Simulation summary

1. SrNi2Al3 in No. 191: MS-B86bl unit cell volume 104.8 Å³, number of formula units Z 1, volume per atom 17.46 Å³
2. CuIr2Sn2 in No. 12: r2SCAN meta-GGA unit cell volume (10 atoms) 177.4 Å³, volume per atom 17.74 Å³
3. In4GaPSb4 in No. 160: r2SCAN meta-GGA unit cell volume (hexagonal axes, 30 atoms) 966.8 Å³
4. CsAuTe in Pmma: DFT (PBE) unit cell volume (6 atoms) 272.3 Å³
5. TaMoCo8Al2 in No. 156: r2SCAN meta-GGA (remark: doubtful) unit cell volume (12 atoms) 147.4 Å³, volume per atom 12.29 Å³
6. hexagonal close-packed Ge: r2SCAN meta-GGA unit cell volume (2 atoms) 37.54 Å³
7. MoGeSi in No. 43: DFT (PBEsol) unit cell volume (24 atoms) 337.0 Å³, volume per atom 14.04 Å³
8. SrCo2Ge2 in No. 139: DFT (PBEsol) unit cell volume (10 atoms) 169.0 Å³
9. In2GaP3 in No. 44: DFT (PBEsol) unit cell volume (12 atoms) 282.1 Å³
10. MgBi2O6 in P42/mnm: MACE-MPA-0 (machine-learned potential) unit cell volume 240.6 Å³, number of atoms in the cell 18, volume per atom 13.37 Å³
11. Cs2PdTe2 in No. 55: HSE06 hybrid DFT unit cell volume 386.4 Å³, number of formula units Z 2, volume per atom 38.64 Å³
12. TaTi2Ru3 in P4/mmm: PET-MAD-S 1.6 (machine-learned potential) unit cell volume 90.23 Å³, number of formula units Z 1